{"formula": "Cr2FeB2", "sg": "No. 127", "xc": "r²SCAN", "remark": "metallic, and in good metals electrons carry most of the heat", "B/G ratio": 1.34, "longitudinal acoustic velocity [km s⁻¹]": 9.06, "shear sound velocity [km s⁻¹]": 5.55, "average speed of sound [km s⁻¹]": 6.12, "θ_Debye [K]": 883, "lower limit of lattice thermal conductivity [W/m-K]": 2.6}
{"formula": "non-crystalline Ga7Si16Se63.9S13.1", "xc": "a learned potential", "density (d) [g/cm3]": 3.436, "number density n [atoms/nm³]": 32.313, "average number of nearest neighbors per atom": 2.483}
{"formula": "Tl3SbS3", "sg": "No. 160", "case": "As_S defect", "xc": "r2SCAN+rVV10 with HSE06 band edges", "remark": "further charges may be stable", "number of unpaired electrons in the +2 charge state": 1, "number of unpaired electrons in the +1 charge state": 0.00, "number of unpaired electrons in the -1 charge state": 0.00}
{"formula": "C14H16N2O3", "sg": "P-1", "xc": "r2SCAN+rVV10", "E_hull [meV atom⁻¹]": 222, "atomisation energy per atom [eV per atom]": 4.85, "crystal density [g/cm3]": 1.43}